With DFT-LDA, we obtain for PbZnSnTe₃ (Imm2, No. 44) a lowest zone-center optical phonon frequency (negative if imaginary) of -83.49 cm⁻¹.
Calculations on NiSn (P2₁/m, No. 11) (keeping the CuSn lattice) with DFT (PBEsol) yield a lowest zone-center optical phonon frequency (negative if imaginary) of 76.06 cm⁻¹.
With r2SCAN meta-GGA, we obtain for ThCr2Si2-type SrCo2Si2 (I4/mmm) a lowest zone-center optical phonon frequency (negative if imaginary) of 153.4 cm⁻¹.
Calculations on Ag3PS4 (Pmn21) (+0.5% biaxial strain in the (001) plane) with DFT (PBEsol) yield a lowest zone-center optical phonon frequency (negative if imaginary) of 27.81 cm⁻¹.
Calculations on MgTiRuIr (F4̄3m, No. 216) ((111) biaxial strain, ε = -1%) with r2SCAN meta-GGA yield a lowest zone-center optical phonon frequency (negative if imaginary) of 164.5 cm⁻¹.
With MACE-MPA-0 (machine-learned potential), we obtain for LaZn₃Al (I4mm, No. 107) a lowest zone-center optical phonon frequency (negative if imaginary) of 48.32 cm⁻¹.
With GFN1-xTB (tight binding), we obtain for B₂PN (P4̄m2, No. 115) a lowest zone-center optical phonon frequency (negative if imaginary) of 387.7 cm⁻¹.
With r2SCAN meta-GGA, we obtain for TaIrSi (F4̄3m, No. 216) (uniaxial [111] strain of -1.5%) a lowest zone-center optical phonon frequency (negative if imaginary) of 201.7 cm⁻¹.
Calculations on LaZnGa₂ (R3̄m, No. 166) with PET-OMAD-S (machine-learned potential) yield a lowest zone-center optical phonon frequency (negative if imaginary) of 67.85 cm⁻¹.
With DFT (PBEsol), we obtain for NaCaP (P4/nmm, No. 129) a lowest zone-center optical phonon frequency (negative if imaginary) of 125.9 cm⁻¹, a relative permittivity εr (electronic contribution, averaged over directions) of 8.378, a direction-averaged lattice contribution to the thermal conductivity at 300 K of 4.723 W/mK, a phonon thermal conductivity perpendicular to the c-axis at 300 K of 4.611 W/mK, a c-axis component of the lattice thermal conductivity tensor at 300 K of 4.950 W/mK and a directionally averaged lattice thermal conductivity at 300 K without isotope scattering of 4.763 W/mK.
Calculations on In₂Al₂N₃Sb (Cm, No. 8) with r2SCAN meta-GGA yield a lowest zone-center optical phonon frequency (negative if imaginary) of 54.31 cm⁻¹.
Calculations on Na₂CuAs (Cmcm, No. 63) with SevenNet-l3i5 (machine-learned potential) yield a lowest zone-center optical phonon frequency (negative if imaginary) of 84.79 cm⁻¹.